r²SCAN predicts that Fe6Ga2W in P-31m, no. 162 has a conventional cell volume of 113.3 Å³ and a number of atoms in the cell of 9.
GGA-PBEsol predicts that AgAlBaF6 in P312, no. 149 has a conventional cell volume of 146.1 Å³, a number of atoms in the cell of 9 and a volume per atom of 16.23 Å³.
PET-OMat-S (machine-learned potential) predicts that In3PSb2 in Imm2, no. 44 has a conventional cell volume of 394.2 Å³ and a number of formula units Z of 2.
SG4 gives Cu2Hf in P6/mmm, no. 191 a conventional cell volume (Z = 1) of 43.70 Å³ and a volume per atom of 14.57 Å³.